Calculated properties

At the DFT (r2SCAN) level, rock-salt InAs (Fm-3m) shows an average Bader charge of In of 0.84 e and an average Bader charge of As of -0.84 e. At the DFT (r2SCAN) level, Cu2MgSiSeS3 (Cm) shows an average Bader charge of Cu of 0.50 e, an average Bader charge of Mg of 1.67 e, an average Bader charge of Si of 2.53 e, an average Bader charge of Se of -1.18 e and an average Bader charge of S of -1.34 e. At the r²SCAN+rVV10 level, CoTaTe₃ (P2₁/m, monoclinic) shows an average Bader charge of Co of 0.08 e, an average Bader charge of Ta of 1.38 e and an average Bader charge of Te of -0.49 e. At the DFT (r2SCAN) level, CaLa2Ru6P6 (Immm) shows an average Bader charge of Ca of 1.45 e, an average Bader charge of La of 1.60 e, an average Bader charge of Ru of -0.21 e and an average Bader charge of P of -0.56 e. At the r²SCAN+rVV10 level, Cs3ScU2Te6 (C2/m) shows an average Bader charge of Cs of 0.75 e, an average Bader charge of Sc of 1.72 e, an average Bader charge of U of 1.72 e and an average Bader charge of Te of -1.24 e. According to DFT (r2SCAN), ScMgPt2 (P4/mmm) has an average Bader charge of Sc of 1.68 e, an average Bader charge of Mg of 1.61 e and an average Bader charge of Pt of -1.65 e. At the r²SCAN+U level, CdMnO2Cl (P21/m) shows an average Bader charge of Cd of 1.30 e, an average Bader charge of Mn of 1.79 e, an average Bader charge of O of -1.20 e and an average Bader charge of Cl of -0.68 e. At the r²SCAN+rVV10 level, Cs₅InCl₆ (C2/m, monoclinic) shows an average Bader charge of Cs of 0.85 e, an average Bader charge of In of 0.78 e and an average Bader charge of Cl of -0.84 e. At the DFT (r2SCAN) level, MgPdIn₄ (Cmcm, orthorhombic) shows an average Bader charge of Mg of 1.49 e, an average Bader charge of Pd of -1.35 e and an average Bader charge of In of -0.04 e. According to r²SCAN+rVV10, Sn₄Se₃S (Pm, monoclinic) has an average Bader charge of Sn of 0.91 e, an average Bader charge of Se of -0.88 e and an average Bader charge of S of -1.01 e. At the DFT (r2SCAN) level, Ca₂NiCu₃ (P6₃/mmc, hexagonal) shows an average Bader charge of Ca of 1.27 e, an average Bader charge of Ni of -0.75 e and an average Bader charge of Cu of -0.60 e. At the DFT (r2SCAN) level, La₂Ni₄In₃ (Cmce, orthorhombic) shows an average Bader charge of La of 1.29 e, an average Bader charge of Ni of -0.59 e and an average Bader charge of In of -0.07 e. At the DFT (r2SCAN) level, Mn4AuGeN2 (P-6m2) shows an average Bader charge of Mn of 1.13 e, an average Bader charge of Au of -0.72 e, an average Bader charge of Ge of -0.56 e and an average Bader charge of N of -1.61 e. According to r²SCAN+rVV10, Cu₃SeI (P1, triclinic) has an average Bader charge of Cu of 0.30 e, an average Bader charge of Se of -0.56 e and an average Bader charge of I of -0.33 e. According to r²SCAN+rVV10, SrLa2SbN (P4/mmm) has an average Bader charge of Sr of 1.27 e, an average Bader charge of La of 1.30 e, an average Bader charge of Sb of -1.99 e and an average Bader charge of N of -1.88 e. At the DFT (r2SCAN) level, Mg₂NiPd₉ (P4/mmm, tetragonal) shows an average Bader charge of Mg of 1.62 e, an average Bader charge of Ni of 0.38 e and an average Bader charge of Pd of -0.40 e. At the DFT (r2SCAN) level, ScRh₂Ga (P4/mmm, tetragonal) shows an average Bader charge of Sc of 1.58 e, an average Bader charge of Rh of -0.94 e and an average Bader charge of Ga of 0.30 e. At the DFT (r2SCAN) level, Pb₃Zr₂TiO₉ (P3m1, trigonal) shows an average Bader charge of Pb of 1.39 e, an average Bader charge of Zr of 2.65 e, an average Bader charge of Ti of 2.35 e and an average Bader charge of O of -1.31 e. According to r²SCAN+rVV10, SrPdTe (P6₃/mmc, hexagonal) has an average Bader charge of Sr of 1.45 e, an average Bader charge of Pd of -0.64 e and an average Bader charge of Te of -0.81 e. According to DFT (r2SCAN), La₃Cu₂Zn₂P₄ (P3̄m1, trigonal) has an average Bader charge of La of 1.49 e, an average Bader charge of Cu of -0.25 e, an average Bader charge of Zn of 0.60 e and an average Bader charge of P of -1.29 e. According to r²SCAN+rVV10, Re₃Te₄Cl (P1̄, triclinic) has an average Bader charge of Re of 0.40 e, an average Bader charge of Te of -0.15 e and an average Bader charge of Cl of -0.60 e. At the DFT (r2SCAN) level, BaTa5O8 (P4/m) shows an average Bader charge of Ba of 1.63 e, an average Bader charge of Ta of 1.80 e and an average Bader charge of O of -1.33 e. According to DFT (r2SCAN), Sr₂RhAg₃Sn₄ (P4̄m2, tetragonal) has an average Bader charge of Sr of 1.43 e, an average Bader charge of Rh of -0.84 e, an average Bader charge of Ag of -0.57 e and an average Bader charge of Sn of -0.08 e. According to r²SCAN+rVV10, Ac2NI3 (C2/m) has an average Bader charge of Ac of 1.99 e, an average Bader charge of N of -1.88 e and an average Bader charge of I of -0.70 e. According to r²SCAN+rVV10, Rb₁₁O₅Br (C2/m, monoclinic) has an average Bader charge of Rb of 0.75 e, an average Bader charge of O of -1.48 e and an average Bader charge of Br of -0.84 e. According to r²SCAN+rVV10, PtP₂S₆ (R3, rhombohedral) has an average Bader charge of Pt of 0.53 e, an average Bader charge of P of 1.24 e and an average Bader charge of S of -0.50 e. According to DFT (r2SCAN), FeNi6Pd (P4/mmm) has an average Bader charge of Fe of 0.52 e, an average Bader charge of Ni of -0.02 e and an average Bader charge of Pd of -0.39 e. According to r²SCAN+rVV10, C₁₂H₁₄Cl₄N₂Pt (P1̄, triclinic) has an average Bader charge of N of -1.37 e, an average Bader charge of H of 0.16 e, an average Bader charge of Pt of 0.59 e, an average Bader charge of C of 0.17 e and an average Bader charge of Cl of -0.55 e. According to r²SCAN+U, K14Fe4O13 (P21/c) has an average Bader charge of K of 0.81 e, an average Bader charge of Fe of 1.68 e and an average Bader charge of O of -1.39 e. According to r²SCAN+rVV10, YI4 (C2/m) has an average Bader charge of Y of 1.97 e and an average Bader charge of I of -0.49 e. According to DFT (r2SCAN), Ni₃Cu₂ (R3̄m, rhombohedral) has an average Bader charge of Ni of -0.01 e and an average Bader charge of Cu of 0.01 e. According to DFT (r2SCAN), CaCd3F8 (Pm-3m) has an average Bader charge of Ca of 1.69 e, an average Bader charge of Cd of 1.53 e and an average Bader charge of F of -0.79 e.